{"compound": "orthorhombic La3Ni4", "space_group": "Immm, No. 71", "method": "DFT-r2SCAN", "convex hull distance ΔE_hull [meV atom⁻¹]": 10, "cohesive energy (E_coh) [eV/atom]": 4.60, "Fermi-level density of states [per eV per atom]": 0.82, "band-structure Sommerfeld coefficient γ_band [mJ/(mol K²)]": 13.51, "density ρ [g/cm³]": 7.28}